Calculated properties

* monoclinic AsPO$_{5}$ [C2/c, no. 15]: r2SCAN meta-GGA static relative permittivity 9
* K5O2Br [Cmcm]: r2SCAN+rVV10 shifted to the HSE06 gap calculated E$_{onset}$ − E$_{g}$ 0.13 eV, direct-transition absorption onset at α = 10 × 10⁴ cm⁻¹ 4.13 eV, α at 589 nm (direct transitions only) 0.035 per μm, maximum theoretical PV efficiency for a 0.5-micrometer-thick absorber (direct absorption only) 17.5 %
* CaAgSeBr [R-3m], on the lattice of CaAgSeI: rVV10 (remark: without LO-TO splitting) highest Γ-point phonon frequency 220 cm-1
* monoclinic KTlS [P2$_{1}$/m, no. 11]: PET-OMat-S+D3(BJ) (machine-learned potential) lowest q = 0 optical phonon frequency ν$_{opt}$ (minus sign if imaginary) 45.90 cm-1
* Zr2Ti3Co4 [P21/c]: r2SCAN meta-GGA Fermi-level density of states 0.80 per eV per atom
* triclinic EuMoO$_{4}$Cl [P$\bar{1}$, no. 2]: r2SCAN meta-GGA calculated E$_{g}$ 0.3 eV
* monoclinic Dy$_{2}$O$_{2}$(SO$_{4}$) [C2/c, no. 15], (310) surface plane, terminated by O over 4 O, from the bulk band edges: r2SCAN meta-GGA (remark: 4f levels left out) surface ionisation energy 7.4 eV
* trigonal YScAlN$_{3}$ [P3m1, no. 156]: LAK lowest q = 0 optical phonon frequency ν$_{opt}$ (minus sign if imaginary) 148.6 cm-1
* La2TlGe2 [P4/mbm]: r2SCAN meta-GGA nearest-neighbour spacing d(Ge–Ge) 2.50 Å, shortest La–Ge bond length 3.17 Å, shortest Tl–Ge bond length 3.19 Å
* triclinic ScZn$_{2}$SbSO$_{5}$ [P1, no. 1]: DFT (PBEsol) hole conductivity effective mass (directional harmonic mean) 1.170 m_0, Hill-averaged shear modulus G$_{H}$ 62.84 GPa, Young's modulus (Voigt–Reuss–Hill average) 165.3 GPa, maximum zone-centre vibrational frequency of the computational cell 644.7 cm-1, mixing enthalpy with respect to R3 ScZn$_{2}$SbO$_{6}$ and R3 ScZn$_{2}$SbS$_{6}$ 49.94 meV per atom, Poisson's ratio ν$_{H}$ in the Hill approximation 0.316
* tetragonal SrGa$_{2}$Si$_{2}$ [I4/mmm, no. 139]: r2SCAN meta-GGA formation energy per atom -0.3 eV per atom
* monoclinic K$_{2}$ZrGe$_{2}$O$_{7}$ [C2/c, no. 15], nitrogen atom occupying an oxygen lattice site (NO), Wyck. 4e, frac. coords [0, 0.14, 0.25]: r2SCAN with HSE06 band edges (remark: further charges may be stable) zero-phonon line energy E$_{ZPL}$ for capture of an electron by the defect with charge 0 3.58 eV, relaxation energy E$_{rel}$ (electron capture, initial charge 0) 1.21 eV, ⟨ħω⟩ (e⁻ capture, initial q = 0) 66 meV, lower bound to the Huang-Rhys S factor for electron capture at a centre in charge state 0 18.4, classical electron capture barrier for charge state 0 1.16 eV, PL band maximum ħω_max for radiative capture of a CBM electron in charge state 0 2.37 eV